{"compound": "BaCu2S2", "space_group": "Pnma, orthorhombic", "method": "r²SCAN+rVV10", "magnetic moment per formula unit [μB]": 0.00}
{"compound": "CsAsO3", "space_group": "P2_1/c, monoclinic", "method": "r²SCAN", "magnetic moment per formula unit [μB]": 0.00}
{"compound": "Y2GeSi2", "space_group": "Immm, orthorhombic", "method": "r²SCAN", "magnetic moment per formula unit [μB]": 0.00}
{"compound": "Mg3Zr2N3", "space_group": "I4/mmm, tetragonal", "method": "r²SCAN", "magnetic moment per formula unit [μB]": 0.00}
{"compound": "YMnCo4", "space_group": "F-43m", "method": "LDA+U+SOC", "magnetic moment per formula unit [μB]": 8.94}
{"compound": "W3P", "space_group": "P4/nmm, tetragonal", "method": "r²SCAN", "magnetic moment per formula unit [μB]": 0.00}
{"compound": "ScTi2As", "space_group": "Cmcm", "method": "r²SCAN", "remark": "another spin order may be lower", "magnetic moment per formula unit [μB]": 1.60}
{"compound": "KNb4O4N", "space_group": "P4/mmm, tetragonal", "method": "r²SCAN", "remark": "the magnetic order is undecided", "magnetic moment per formula unit [μB]": 0.21}